Calculated properties

Formula	Symmetry	System	Theory	Remark	Result
IrTa2Te6	C2/m	-	r²SCAN+rVV10	-	5p-projected electron count per Te site in the occupied bands 4.1; occupied Te 5p band center relative to the Fermi level -3.10 eV
NaCuInCl6	C2	-	r²SCAN+rVV10	-	hole effective mass mh* at 3° to the [10−1] axis 1.4 m_e
Cd2ClP3	C2/c	-	DFT (r2SCAN)	-	shear modulus 25.4 GPa; elastic modulus (E) 64.9 GPa; Poisson's ratio 0.28; theoretical density 4.32 g cm⁻³; B 48.1 GPa; universal anisotropy 0.45
InO6Sc3	Ia-3	wavelength: 193, thickness: 1200, diameter: 40, bias: 3, gap: HSE06, bands: semilocal	AMSET (on r²SCAN's bands)	-	electron drift mobility in the photodiode 184.5 cm²/(V s)
Ag2AlInO4	P-3m1	Va_Al defect	hybrid DFT (HSE06)	-	transition level ε(-/2-) measured from the VBM 0.95 eV; transition level ε(-/2-) measured down from the CBM 1.10 eV; transition level ε(2-/3-) measured from the VBM 1.26 eV; transition level ε(2-/3-) measured down from the CBM 0.79 eV
AsMgS3	C2/m	600 K	r²SCAN+rVV10	-	κL along a in a single 100 nm grain 3.4 W/m·K; lattice thermal conductivity κL of an individual 100 nm crystallite along the b axis 3.2 W/m·K; grain-interior phonon thermal conductivity parallel to c at 100 nm grain size 0.92 W/m·K
CrKO4Sn	Pm	-	r²SCAN+U	-	E_f -2.09 eV atom⁻¹
HfZrO4	Pc	W on Hf's site next to a vacancy of Zr, an ordered alloy	DFT (r2SCAN)	some electrons of W_Hf–v_Zr(-7) may be the host's own; W_Hf–v_Zr(-7) may not be converged; a level of W_Hf–v_Zr may be missing	transition level ε(4-/7-) measured from the VBM 4.55 eV
AlC2Hf	P4/mmm	-	hybrid DFT (HSE06)	-	DOS within ~0.2 eV of EF 0.508 states/eV per atom; ⟨vF⟩ 4.773 10⁵ m/s; GH 101.9 GPa; polycrystalline Young's modulus (Hill) 261.4 GPa; c11 368.1 GPa; c12 160.3 GPa
GaSSc4Se2	P2/m	-	DFT (r2SCAN)	-	absolute value of eQV_zz/h at the sulfur nucleus 1.33 MHz; frequency of the uppermost S NQR line 0.679 MHz
BPPt6Sr2	R-3m	-	DFT (r2SCAN)	-	main component Vzz of the EFG tensor at Sr -0.35 ×10²¹ V/m²; asymmetry parameter η of the Sr EFG tensor 0.00; absolute value of eQV_zz/h at the strontium nucleus 2.62 MHz; frequency of the uppermost Sr NQR line 0.436 MHz; main component Vzz of the EFG tensor at B 0.20 ×10²¹ V/m²; asymmetry parameter η of the B EFG tensor 0.00
InGa2AlO6	R-3	at 10 GPa	DFT (r2SCAN)	doubtful	c-axis lattice thermal conductivity at 300 K 8.333 W/m·K
Ca2Zn3Ga4Si	C222	Hg substituting for Ga (site 2 of 3), 1 in 12	hybrid DFT (HSE06)	-	DOS within ~0.4 eV of EF 0.218 states/eV per atom
MgMnF4	P21/c	at 300 K	r²SCAN+U	-	phonon thermal conductivity 6.5 W/m·K; kL (no isotope scattering) 6.5 W/m·K; lattice thermal conductivity at a grain size of 100 nm 5.2 W/m·K; lattice thermal diffusivity 2.2 mm²/s; heat capacity at constant volume (Cv) 2.92 MJ/(m³ K); anharmonic phonon linewidth as a percentage of phonon frequency (weighted by heat capacity) 2.4
Au2MoTi2	Cmmm	-	DFT (r2SCAN)	-	unscreened Drude plasma frequency ħω_p 3.82 eV; smallest eigenvalue of the unscreened plasma frequency tensor 3.35 eV; lowest plasmon energy 11.34 eV; opaque-surface solar absorptance α_sol 40 %; daylight transmittance of a 10 nm film 14 %; hyperbolic window width 0.00 eV
Ga2H12N3O12P3	C2/c	-	DFT (r2SCAN)	-	⟨q_Bader⟩(N) -1.20 e; ⟨q_Bader⟩(H) 0.51 e; ⟨q_Bader⟩(Ga) 2.09 e; ⟨q_Bader⟩(P) 3.88 e; ⟨q_Bader⟩(O) -1.53 e